Within r²SCAN, Ga3AlBAs5 [R3m] is found to have an atomic volume of 21.0 Å3/atom. Within r²SCAN, Fe7NiAuB8 [Pmmn] is found to have a D_calc of 8.31 g/cc, a signed distance to the hull of all other phases (positive above) of 29 meV per atom, a cohesive energy Ec of 5.53 eV/atom and a total density of states (TDOS) at EF of 0.41 per eV per atom.